DFT results

When tetragonal VPdAu (I4mm, No. 107) is calculated with r²SCAN + spin-orbit coupling, the MAE density is 0.64 MJ/m³ and the MAE is 0.19 meV per magnetic atom.
We ran r²SCAN on orthorhombic SrSF (Cmce, No. 64) and found that its high-frequency dielectric constant ε$_∞$ is 3.62, its ionic dielectric constant is 4.85, its refractive index is 1.90, its Δn is 0.280, its R (below E$_g$) is 0.097 and its electronic polarizability α$_e$ is 6.71 Å³ per formula unit.
We ran r²SCAN on monoclinic La$_3$Al$_2$Sn$_4$ (C2/m, No. 12) and found that its Sn 5s electron count per atom (filled states) is 1.3, its occupied Sn 5s band centre relative to E$_F$ is -7.85 eV, its Sn 5p electron count per atom (filled states) is 2.7 and its occupied Sn 5p band centre relative to E$_F$ is -2.83 eV.
We ran r²SCAN+U on NaLi2CeCl6 (R3, #146) and found that its shortest Li–Cl bond length is 2.50 Å, its shortest Ce–Cl bond length is 2.76 Å and its shortest Na–Cl bond length is 2.77 Å.